Computed values

According to HSE06, the lanthanum tin oxide La₂SnO₂ (I4/mmm) has a unit cell volume of 238.7 Å³ and a number of formula units Z of 2.

According to PBE+D3(BJ), hexagonal CNa₂O₃ has a unit cell volume (Z = 2) of 146.4 Å³ and a volume per atom of 12.20 Å³.

At the HISS+SOC level, the magnesium cadmium mercury selenide Mg₂CdHgSe₄ (I-4) shows a unit cell volume (16 atoms) of 436.4 Å³.

At the PBEsol level, the potassium rubidium bismuth chloride K₂RbBiCl₆ (Fm-3m) shows a unit cell volume (Z = 4) of 1485 Å³.

At the GFN1-xTB (tight binding) level, zinc-blende AlP (F-43m) shows a unit cell volume of 172.1 Å³, a number of atoms in the cell of 8 and a volume per atom of 21.51 Å³.

At the PBEsol level, Ca₂O₈P₂Sr (R-3m) shows a unit cell volume (hexagonal axes, 39 atoms) of 456.2 Å³.

At the PBEsol level, GeMgO₃ (R3) shows a unit cell volume (hexagonal axes, Z = 12) of 576.3 Å³.

At the r2SCAN level, Cd₅Hg₂SeTe₆ (Imm2) shows a unit cell volume (Z = 2) of 961.3 Å³.

According to TM, CoNiZn2 (P4/mmm) has a unit cell volume of 46.48 Å³ and a number of atoms in the cell of 4.

According to optPBE-vdW, Hg₃SSeTe (P2₁) has a unit cell volume (12 atoms) of 382.3 Å³ and a volume per atom of 31.85 Å³.

According to PBE, BI₃Li₄O₂ (C2) has a unit cell volume of 1007 Å³, a number of atoms in the cell of 40 and a volume per atom of 25.18 Å³.

According to r2SCAN, Ag₂BaCaF₂S₂ (P4mm) has a unit cell volume of 152.7 Å³ and a number of atoms in the cell of 8.

According to PET-OMat-S (machine-learned potential), GeN₄Sn₂ (Pm) has a unit cell volume (Z = 2) of 215.0 Å³.

According to PBE, intermetallic TiMo₃ (Cmmm) has a unit cell volume of 127.1 Å³, a number of formula units Z of 2 and a volume per atom of 15.88 Å³.

At the Stillinger-Weber (force field) level, Se₄TeZn₅ (Imm2) shows a unit cell volume of 479.4 Å³ and a number of formula units Z of 2.

According to BEEF-vdW, intermetallic BaPtAl₂ (R3m) has a unit cell volume (hexagonal axes) of 309.3 Å³ and a number of formula units Z of 3.